{"compound": "Mn3Ir", "space_group": "Pm-3m", "method": "v2-sregTM", "remark": "doubtful", "average Fermi velocity [10⁵ m/s]": 3.863}
{"compound": "Ba₂N₃Ta", "space_group": "C2/c, No. 15", "method": "r2SCAN shifted to the HSE06 gap", "refractive index at 589 nm for light polarized at 13° to a": 2.47, "refractive index at 589 nm for light polarized along b": 2.52, "n (λ = 589 nm, E at 12° to c)": 2.53}
{"compound": "BiPtZn", "space_group": "F4̄3m, No. 216", "method": "r2SCAN meta-GGA", "Im ε_inter at ħω = 0.5 eV": 64, "Im ε_inter at ħω = 0.75 eV": 25, "Im ε_inter at ħω = 1 eV": 13, "Im ε_inter at ħω = 1.25 eV": 10, "Im ε_inter at ħω = 1.5 eV": 13, "Im ε_inter at ħω = 2 eV": 18}
{"compound": "O₄RuSb", "space_group": "P2₁/c, No. 14", "method": "r2SCAN meta-GGA", "average self-force constant of Ru [N/m]": 476, "average self-force constant of Sb [N/m]": 497, "average self-force constant of O [N/m]": 244}
{"compound": "monoclinic hafnium dioxide", "method": "r2SCAN meta-GGA", "ν of the strongest IR band [cm^-1]": 312, "integrated molar absorption coefficient of the strongest IR band [km/mol]": 706, "sum of infrared (IR) band intensities [km/mol]": 3111, "highest polar LO phonon frequency [cm^-1]": 804}
{"compound": "SrCu2BS4", "space_group": "I-42m", "method": "r2SCAN meta-GGA", "remark": "metallic, and in good metals electrons carry most of the heat", "bulk/shear modulus ratio": 2.14, "longitudinal sound velocity [km s⁻¹]": 5.51, "transverse acoustic velocity [km s⁻¹]": 2.96, "Debye-averaged speed of sound [km s⁻¹]": 3.30, "Debye temperature θD [K]": 378, "amorphous limit of the lattice thermal conductivity [W/(m K)]": 0.94}
{"compound": "Ag₂BeGeO₄", "space_group": "I4̄, No. 82", "system": "valence-band holes", "method": "r2SCAN + spin-orbit coupling", "remark": "The undoped crystal's own electrons and holes change the coefficient by 10 μV/K or more up to 10¹⁹ per cm³ at 900 K, and the second set's often at heavier doping and lower temperature too. Those values, of which some even have their sign reversed, hang on the gap, and on giving electrons and holes the same relaxation time. r2SCAN usually makes a gap too narrow. HSE06 gives these bands a gap of 2.16 eV", "absolute Seebeck coefficient S(T = 600 K) at doping level N = 1e+18 cm⁻³ [uV/K]": 842, "absolute Seebeck coefficient S(T = 600 K) at doping level N = 1e+19 cm⁻³ [uV/K]": 648, "absolute Seebeck coefficient S(T = 600 K) at doping level N = 1e+20 cm⁻³ [uV/K]": 450, "absolute Seebeck coefficient S(T = 600 K) at doping level N = 1e+21 cm⁻³ [uV/K]": 252}
{"compound": "FeMn₂O₆Sn", "space_group": "P1, No. 1", "method": "r2SCAN+U", "net magnetization [T]": 0.42}
{"compound": "Ag3NbS4", "space_group": "P-43m", "system": "Ho replacing Ag", "method": "r2SCAN+rVV10 with HSE06 band edges", "unpaired electron count excluding 4f shells at charge +2": 0.00, "unpaired electron count excluding 4f shells at charge +1": 1, "unpaired electron count excluding 4f shells at charge 0": 2}
{"compound": "RhPdIn2", "space_group": "P4/mmm", "method": "r2SCAN meta-GGA", "worst-axis ρ0λ [×10⁻¹⁶ Ω m²]": 13.6}
{"compound": "Mg₅Sc₆Zn", "space_group": "Cmmm, No. 65", "method": "r2SCAN meta-GGA", "shear modulus [GPa]": 31.1, "modulus of elasticity [GPa]": 78.5, "Poisson's ratio (μ)": 0.26, "ρ_calc [g/cm^3]": 2.82, "modulus of hydrostatic compression [GPa]": 54.8, "Ranganathan–Ostoja-Starzewski anisotropy index": 4.3}
{"compound": "Fm-3m Rb2S(111) on P42/m La2Pd2O5(110)", "method": "r2SCAN+rVV10 with HSE06 band edges", "valence band discontinuity ΔEv (positive if higher in the film) [eV]": -0.170, "conduction band discontinuity ΔEc (positive if higher in the film) [eV]": -0.0705}